TiTaAl2 in Pmmm, No. 47; DFT (PBEsol); unit cell volume: 64.14 Å³; number of atoms in the cell: 4
Cu2NiSiS3Te in Cm; r2SCAN meta-GGA; volume of the unit cell: 306.1 Å³; number of atoms in the cell: 16; volume per atom: 19.13 Å³
wurtzite ZnS; WC; cell volume V: 78.52 Å³; number of atoms in the cell: 4
Ir8As23S in Pm; r2SCAN meta-GGA; volume of the unit cell: 616.6 Å³; number of formula units Z: 1; volume per atom: 19.27 Å³
TiCrN in P4/nmm, No. 129; rVV10; volume of the unit cell: 63.63 Å³; number of atoms in the cell: 6
La4NiHfTiN7 in P4_2mc, No. 105; DFT (PBEsol); unit cell volume: 429.8 Å³; number of atoms in the cell: 28
Ag2NiSi in P6_3/mmc, No. 194; r2SCAN meta-GGA; conventional cell volume (8 atoms): 122.2 Å³
Cs2UO2Cl4 in C2/m, No. 12; r2SCAN meta-GGA; cell volume (Z = 2): 535.0 Å³
ZrTiNb2N4 in C2/m; MACE-MPA-0 (machine-learned potential); unit cell volume: 176.0 Å³; number of formula units Z: 2; volume per atom: 11.00 Å³
CaMg2I3Br3 in P31m; r2SCAN+rVV10; unit cell volume (Z = 1): 290.3 Å³
CsRbNa2Se2 in P4mm; HSE06 hybrid DFT; unit cell volume: 196.0 Å³; number of atoms in the cell: 6; volume per atom: 32.66 Å³
VMoPt in P4/mmm, No. 123; r2SCAN meta-GGA; cell volume (Z = 2): 89.88 Å³
Pt3PdGeSi3 in Pm; DFT (PBEsol); cell volume V (Z = 1): 120.8 Å³; volume per atom: 15.10 Å³
Pt2MnGe in Cmcm, No. 63; r2SCAN meta-GGA; unit-cell volume (16 atoms): 250.4 Å³; volume per atom: 15.65 Å³
Mg3InSn4 in Pmmm, No. 47; DFT (PBEsol); cell volume (8 atoms): 191.1 Å³
ReAlSi in I4mm, No. 107; r2SCAN meta-GGA; volume of the unit cell: 80.82 Å³; number of formula units Z: 2
Ge9Si in Cm; PET-OMat-S (machine-learned potential); cell volume: 470.5 Å³; number of formula units Z: 2
CrS in Fm-3m, No. 225; r2SCAN+rVV10; cell volume: 127.3 Å³; number of atoms in the cell: 8
Zr3Se2S in R32; DFT (PBEsol); volume of the conventional unit cell (hexagonal axes, 18 atoms): 336.8 Å³; volume per atom: 18.71 Å³
LuNiSi3 in Cmmm, No. 65; HSE06 hybrid DFT; volume of the unit cell: 312.8 Å³; number of formula units Z: 4
V2MoSe6 in P6_3/mmc, No. 194; r2SCAN+rVV10; cell volume V (18 atoms): 371.0 Å³
Ba2Rh in P-3m1, No. 164; r2SCAN meta-GGA; unit cell volume: 131.6 Å³; number of atoms in the cell: 3; volume per atom: 43.86 Å³
Bi3PO7 in P-1; DFT (PBE); volume of the conventional unit cell (Z = 2): 306.9 Å³
Cd2ZnSe3 in P3m1, No. 156; DFT (PBEsol); unit-cell volume: 315.0 Å³; number of formula units Z: 2